Simulation summary

Crystal & Space group & Method & Remark & Result \\
\hline
tetragonal La$_{6}$MgSn & P4/mmm, No. 123 & r²SCAN & - & elastic constant C$_{11}$ 53.6 GPa; elastic constant C$_{12}$ 24.8 GPa; elastic constant C$_{13}$ 25.7 GPa; elastic constant C$_{33}$ 49.9 GPa; elastic constant C$_{44}$ 21.4 GPa; elastic constant C$_{66}$ 23.6 GPa \\
monoclinic C$_{13}$H$_{19}$NO$_{4}$ & P2$_{1}$, No. 4 & r2SCAN+rVV10 & - & elastic constant C$_{11}$ 24.2 GPa; elastic constant C$_{12}$ 10.4 GPa; elastic constant C$_{13}$ 9.4 GPa; elastic constant C$_{22}$ 25.5 GPa; elastic constant C$_{23}$ 8.4 GPa; elastic constant C$_{33}$ 40.1 GPa \\
monoclinic C$_{3}$H$_{4}$FeO$_{5}$ & Pc, No. 7 & r2SCAN+U+rVV10 & - & elastic constant C$_{46}$ -3.5 GPa \\
Na2BSO4F3 & P-1 & r²SCAN & - & elastic constant C$_{11}$ 57.8 GPa; elastic constant C$_{12}$ 18.5 GPa; elastic constant C$_{13}$ 19.6 GPa; elastic constant C$_{22}$ 75.3 GPa; elastic constant C$_{23}$ 12.8 GPa; elastic constant C$_{33}$ 60.1 GPa \\
La5GeBi4 & I4/m & r2SCAN+rVV10 & - & elastic constant C$_{11}$ 110 GPa; elastic constant C$_{12}$ 33.4 GPa; elastic constant C$_{13}$ 17.9 GPa; elastic constant C$_{33}$ 127 GPa; elastic constant C$_{44}$ 13.5 GPa; elastic constant C$_{66}$ 27.8 GPa \\
monoclinic Sc$_{3}$Pt$_{2}$Ga$_{4}$ & C2/m, No. 12 & r²SCAN & - & elastic constant C$_{11}$ 215 GPa; elastic constant C$_{12}$ 73.0 GPa; elastic constant C$_{13}$ 72.1 GPa; elastic constant C$_{22}$ 225 GPa; elastic constant C$_{23}$ 104 GPa; elastic constant C$_{33}$ 182 GPa \\
monoclinic YIr$_{6}$B$_{5}$ & C2/m, No. 12 & r²SCAN & - & elastic constant C$_{11}$ 323 GPa; elastic constant C$_{12}$ 183 GPa; elastic constant C$_{13}$ 196 GPa; elastic constant C$_{22}$ 410 GPa; elastic constant C$_{23}$ 108 GPa; elastic constant C$_{33}$ 462 GPa \\
Cu2CdSiSeS3 & Cm & r²SCAN & - & elastic constant C$_{46}$ -0.4 GPa \\
monoclinic SrCa$_{3}$Mn$_{4}$O$_{12}$ & Pm, No. 6 & r2SCAN+U & - & elastic constant C$_{11}$ 334 GPa; elastic constant C$_{12}$ 133 GPa; elastic constant C$_{13}$ 120 GPa; elastic constant C$_{22}$ 336 GPa; elastic constant C$_{23}$ 111 GPa; elastic constant C$_{33}$ 325 GPa \\
Be4Te3Se & P-4m2 & r²SCAN & - & elastic constant C$_{11}$ 131 GPa; elastic constant C$_{12}$ 18.9 GPa; elastic constant C$_{13}$ 41.2 GPa; elastic constant C$_{33}$ 107 GPa; elastic constant C$_{44}$ 55.3 GPa; elastic constant C$_{66}$ 33.7 GPa \\
Cu8Ge3 & C2/m & r²SCAN & - & elastic constant C$_{46}$ -9.0 GPa \\
tetragonal BaAu$_{2}$ZnSn & I-4m2, No. 119 & r²SCAN & - & elastic constant C$_{11}$ 104 GPa; elastic constant C$_{12}$ 33.3 GPa; elastic constant C$_{13}$ 58.4 GPa; elastic constant C$_{33}$ 82.2 GPa; elastic constant C$_{44}$ 27.9 GPa; elastic constant C$_{66}$ 7.1 GPa \\
monoclinic C$_{6}$H$_{8}$CdCl$_{2}$N$_{2}$ & P2$_{1}$/m, No. 11 & r2SCAN+rVV10 & - & elastic constant C$_{44}$ 5.6 GPa; elastic constant C$_{55}$ 9.2 GPa; elastic constant C$_{66}$ 2.3 GPa; elastic constant C$_{15}$ -5.5 GPa; elastic constant C$_{25}$ 0.4 GPa; elastic constant C$_{35}$ -7.7 GPa \\
monoclinic Ag(NO$_{3}$)$_{2}$ & P2$_{1}$/c, No. 14 & r2SCAN+rVV10 & - & elastic constant C$_{46}$ -2.8 GPa \\
orthorhombic MoRh$_{2}$Zn$_{2}$ & Cmmm, No. 65 & r²SCAN & elastically unstable & elastic constant C$_{44}$ -62.7 GPa; elastic constant C$_{55}$ 73.3 GPa; elastic constant C$_{66}$ 97.8 GPa \\
tetragonal Sr$_{2}$NbVO$_{6}$ & I4/m, No. 87 & r2SCAN+U & - & elastic constant C$_{11}$ 302 GPa; elastic constant C$_{12}$ 94.0 GPa; elastic constant C$_{13}$ 108 GPa; elastic constant C$_{33}$ 311 GPa; elastic constant C$_{44}$ 75.9 GPa; elastic constant C$_{66}$ 126 GPa \\
tetragonal Y$_{2}$Cu$_{7}$Al & P-4m2, No. 115 & r²SCAN & - & elastic constant C$_{11}$ 124 GPa; elastic constant C$_{12}$ 92.2 GPa; elastic constant C$_{13}$ 96.1 GPa; elastic constant C$_{33}$ 153 GPa; elastic constant C$_{44}$ 41.4 GPa; elastic constant C$_{66}$ 32.7 GPa \\
tetragonal ScFeAl$_{5}$ & P4/mmm, No. 123 & r²SCAN & - & elastic constant C$_{11}$ 200 GPa; elastic constant C$_{12}$ 26.0 GPa; elastic constant C$_{13}$ 60.7 GPa; elastic constant C$_{33}$ 183 GPa; elastic constant C$_{44}$ 85.3 GPa; elastic constant C$_{66}$ 61.2 GPa \\
Sc3Hf2Si4 & P41212 & r²SCAN & - & elastic constant C$_{11}$ 214 GPa; elastic constant C$_{12}$ 82.2 GPa; elastic constant C$_{13}$ 65.9 GPa; elastic constant C$_{33}$ 216 GPa; elastic constant C$_{44}$ 66.5 GPa; elastic constant C$_{66}$ 98.9 GPa \\
triclinic Fe$_{2}$Ti$_{3}$Nb(PO$_{4}$)$_{6}$ & P1, No. 1 & r2SCAN+U & - & elastic constant C$_{11}$ 167 GPa; elastic constant C$_{12}$ 124 GPa; elastic constant C$_{13}$ 111 GPa; elastic constant C$_{22}$ 187 GPa; elastic constant C$_{23}$ 109 GPa; elastic constant C$_{33}$ 207 GPa \\
monoclinic CrPtGa & Cm, No. 8 & r²SCAN & - & elastic constant C$_{44}$ 95.1 GPa; elastic constant C$_{55}$ 55.4 GPa; elastic constant C$_{66}$ 83.6 GPa; elastic constant C$_{15}$ -2.5 GPa; elastic constant C$_{25}$ -8.4 GPa; elastic constant C$_{35}$ -11.4 GPa \\
orthorhombic AgSb$_{2}$Te$_{3}$ & Immm, No. 71 & r2SCAN+rVV10 & - & elastic constant C$_{44}$ 10.9 GPa; elastic constant C$_{55}$ 40.0 GPa; elastic constant C$_{66}$ 12.1 GPa \\
hexagonal Ba$_{5}$Al$_{5}$Sn & P-6m2, No. 187 & r²SCAN & - & elastic constant C$_{11}$ 58.1 GPa; elastic constant C$_{12}$ 12.3 GPa; elastic constant C$_{13}$ 21.3 GPa; elastic constant C$_{33}$ 60.6 GPa; elastic constant C$_{44}$ 18.5 GPa \\
Ti2V3Mn & R-3m & r²SCAN & - & elastic constant C$_{11}$ 251 GPa; elastic constant C$_{12}$ 140 GPa; elastic constant C$_{13}$ 134 GPa; elastic constant C$_{33}$ 286 GPa; elastic constant C$_{44}$ 50.3 GPa; elastic constant C$_{14}$ 10.8 GPa \\
monoclinic KTlO & C2/m, No. 12 & r²SCAN & - & elastic constant C$_{11}$ 35.3 GPa; elastic constant C$_{12}$ 12.9 GPa; elastic constant C$_{13}$ 13.3 GPa; elastic constant C$_{22}$ 58.3 GPa; elastic constant C$_{23}$ 13.7 GPa; elastic constant C$_{33}$ 55.6 GPa \\
monoclinic AgBS$_{2}$ & P2$_{1}$, No. 4 & r²SCAN & - & elastic constant C$_{46}$ -1.7 GPa \\
orthorhombic BiTi$_{8}$O$_{7}$ & Cmmm, No. 65 & r²SCAN & - & elastic constant C$_{44}$ 79.6 GPa; elastic constant C$_{55}$ 104 GPa; elastic constant C$_{66}$ 71.1 GPa \\
cubic BaNi$_{3}$As$_{3}$ & Pm-3n, No. 223 & r²SCAN & - & elastic constant C$_{11}$ 102 GPa; elastic constant C$_{12}$ 87.0 GPa; elastic constant C$_{44}$ 4.8 GPa \\
rhombohedral BaSrSeS & R3m, No. 160 & r2SCAN+rVV10 and r2SCAN & - & elastic constant C$_{11}$ 81.1 GPa; elastic constant C$_{12}$ 24.7 GPa; elastic constant C$_{13}$ 33.1 GPa; elastic constant C$_{33}$ 75.2 GPa; elastic constant C$_{44}$ 37.7 GPa; elastic constant C$_{14}$ 11.8 GPa \\
rhombohedral TiNb$_{3}$Fe$_{8}$ & R3m, No. 160 & r²SCAN & - & elastic constant C$_{11}$ 296 GPa; elastic constant C$_{12}$ 97.5 GPa; elastic constant C$_{13}$ 96.7 GPa; elastic constant C$_{33}$ 307 GPa; elastic constant C$_{44}$ 86.0 GPa; elastic constant C$_{14}$ -11.0 GPa \\
C7H9CoNO7 & P-1 & r2SCAN+U+rVV10 & - & elastic constant C$_{45}$ -0.2 GPa; elastic constant C$_{46}$ -2.7 GPa; elastic constant C$_{56}$ 0.4 GPa \\
orthorhombic AgMgCo$_{2}$F$_{8}$ & Amm2, No. 38 & r2SCAN+U & - & elastic constant C$_{11}$ 179 GPa; elastic constant C$_{12}$ 77.1 GPa; elastic constant C$_{13}$ 91.0 GPa; elastic constant C$_{22}$ 194 GPa; elastic constant C$_{23}$ 25.5 GPa; elastic constant C$_{33}$ 205 GPa \\